Simulation summary

With revTPSS, we obtain for cubic CsPbCl₃ a unit-cell volume of 185.9 Å³ and a number of formula units Z of 1.
With DFT (PBE), we obtain for Al1 Ga1 P2 [P4̄m2, #115] a unit-cell volume of 83.55 Å³ and a number of formula units Z of 1.
With SevenNet-l3i5+D3(BJ) (machine-learned potential), we obtain for ZrCl4 [I-42m] a unit-cell volume (Z = 2) of 324.3 Å³.
With r2SCAN meta-GGA, we obtain for Al1 Co3 Fe2 [P4/nmm, #129] a unit-cell volume of 136.8 Å³ and a number of formula units Z of 2.
Calculations on C1 Cr4 O32 P8 Sn3 [Cm, #8] with r2SCAN+U yield a unit-cell volume of 1132 Å³ and a number of atoms in the cell of 96.
With DFT (PBEsol), we obtain for Cu4 Er1 In1 [F4̄3m, #216] a unit-cell volume of 360.3 Å³ and a number of formula units Z of 4.
With r2SCAN+U, we obtain for Be3 Mn3 O12 S2 [Ia3̄d, #230] a unit-cell volume of 1373 Å³ and a number of atoms in the cell of 160.
With r2SCAN meta-GGA, we obtain for O1 Te4 Zn5 [I4̄, #82] a unit-cell volume of 483.4 Å³, a number of formula units Z of 2 and a volume per atom of 24.17 Å³.
Calculations on Co8 Ir1 Rh1 [P3m1, #156] with DFT (PBEsol) yield a unit-cell volume (10 atoms) of 113.0 Å³.
Calculations on Sc5Pt2Au3Sn3Sb2 [Imm2] with HSE06 hybrid DFT yield a unit-cell volume (30 atoms) of 659.7 Å³.
Calculations on Mg3Ga12As14 [P3m1] with r2SCAN meta-GGA yield a unit-cell volume (29 atoms) of 656.3 Å³.
With r2SCAN meta-GGA, we obtain for Li2 O4 Sc1 Y1 [P2/c, #13] a unit-cell volume of 181.8 Å³ and a number of atoms in the cell of 16.
With r2SCAN+rVV10, we obtain for Mg1 N3 Zr2 [Immm, #71] a unit-cell volume (Z = 2) of 138.2 Å³ and a volume per atom of 11.52 Å³.
With r2SCAN-L, we obtain for Al1 Co2 Ni1 [P4/mmm, #123] a unit-cell volume of 45.03 Å³, a number of formula units Z of 1 and a volume per atom of 11.26 Å³.
With r2SCAN+SOC, we obtain for Ag2 Hg1 S3 Se1 Sn1 [Cm, #8] a unit-cell volume (Z = 2) of 406.4 Å³.
With MACE-MPA-0 (machine-learned potential), we obtain for Cs2 H4 Mg1 [I4/mmm, #139] a unit-cell volume (14 atoms) of 272.4 Å³ and a volume per atom of 19.46 Å³.